First-principles data

| Compound | Space group | Case | Theory | Remark | Work function Φ [eV] | expt. |
|---|---|---|---|---|---|---|
| Ru | - | (10-12)-oriented surface | DFT-r2SCAN | - | 4.59 | Ru (hcp, P63/mmc): work function = 4.7 eV |
| tetragonal Ba6Bi3O2 | No. 139 | (103)-oriented surface, Bi-terminated, with 2 Ba beneath | r2SCAN+rVV10 | - | 3.47 | - |
| tetragonal USbSe | No. 129 | (100)-oriented surface, 6.1 Å slab | DFT-PBEsol | - | 3.93 | - |
| tetragonal Hf2PdSb3 | No. 115 | (113)-oriented surface | DFT-PBEsol | - | 4.41 | - |
| trigonal CrTiHfN3 | No. 156 | (11-20)-oriented surface, 9.2 Å slab | DFT-r2SCAN | not the ground state | 3.48 | - |
| cubic Sc3SnB | No. 221 | (100)-oriented surface, ScSn-terminated, with Sc2B beneath | DFT-r2SCAN | - | 3.78 | - |
| hexagonal CrAs | No. 194 | (20-23)-oriented surface | DFT-r2SCAN | - | 4.74 | - |
| orthorhombic Fe15Ge | No. 65 | (001)-oriented surface, terminated by 4 Fe, with 4 Fe and 4 Fe beneath | DFT-r2SCAN | - | 4.86 | - |